Computed values

rhombohedral FeAgTl2F6 (R-3) / r²SCAN+U / electron density of states mass: 46 m_e / effective density of conduction states at 300 K: 7.8e+21 per cm³ / distance to the next conduction band of its spin: 0.00 eV / hole mass: 1.9 m_e / hole density of states mass: 3.3 m_e / effective density of valence states at 300 K: 1.5e+20 per cm³
monoclinic CaTe3O8 (C2/c) / r2SCAN / electron density of states mass: 0.59 m_e / effective density of conduction states at 300 K: 1.1e+19 per cm³ / distance to the next conduction band: 0.07 eV / hole mass: 1.2 m_e / hole density of states mass: 6.0 m_e / effective density of valence states at 300 K: 3.7e+20 per cm³
monoclinic Ca2VO7As (Cm) / r2SCAN / electron density of states mass: 13 m_e / effective density of conduction states at 300 K: 1.2e+21 per cm³ / distance to the next conduction band: 0.01 eV / hole mass: 4.0 m_e / hole density of states mass: 4.3 m_e / effective density of valence states at 300 K: 2.2e+20 per cm³
SrBeF4 (P21/c) / r2SCAN / electron density of states mass: 0.55 m_e / effective density of conduction states at 300 K: 1e+19 per cm³ / distance to the next conduction band: 1.42 eV / hole mass: 10 m_e / hole density of states mass: 15 m_e / effective density of valence states at 300 K: 1.4e+21 per cm³